Formula  Symmetry  Functional  Volume of the unit cell [Å³]  Number of atoms in the cell  Volume per atom [Å³]
Cu₂LuLiF₈  I422  DFT-r2SCAN  273.6  24  11.40